Calculations on trigonal Mg2LiO2F [P-3m1] with r2SCAN+U yield a magnetic moment of 0.00 μB per formula unit.